{"compound": "orthorhombic ordered TiI0.5Br1.5", "space_group": "Pmn2_1, #31", "method": "HSE06", "computed VBM–CBM gap [eV]": 2.6}